Simulation summary

r²SCAN gives tetragonal Sr2Cu3ZnGa4 (space group P-4m2) an E_f of -0.33 eV/atom.
PBEsol predicts that InBN2 (space group R3m) (on the lattice of GaBN2) (remark: without LO-TO splitting) has a highest-frequency Γ mode without LO–TO splitting of 1411 cm^-1.
r2SCAN+rVV10 gives monoclinic C7H4Br2Se (space group P2_1/m) (remark: doubtful) a hole effective mass mh* harmonically averaged over directions of 2.910 m₀.
r²SCAN predicts that CaPdSn (space group Pnma) has an E_f of -0.84 eV/atom.